Calculated properties

NbSiAs, (100)-cut slab, thickness ≈ 10 Å, Sn substituted for the outermost As
functional: PBEsol
E_vac − EF: 4.5 eV

GaSb(100) in I-4m2, 8.3 Å thick film
functional: PBE
E_vac − EF: 4.5 eV
experimental value: GaSb (F-43m): work function = 4 eV (single crystal, (100) face, p-type)

VNbSe4 in Cmmm, (100) surface, 8.7 Å film
functional: LDA
E_vac − EF: 5.2 eV

HfNCl, niobium on the hafnium site (Nb_{Hf}) in a sheet, 1 out of 8
functional: HSE06
remark: doubtful
E_vac − EF: 4.1 eV